Calculated properties

lanthanum platinum phosphide LaPtP [P63/mmc, hexagonal]
functional: r2SCAN
density: 9.53 g/cm³
energy above competing phases: -91 meV/atom
cohesive energy: 5.88 eV/atom
states at Fermi level: 0.28 per eV per atom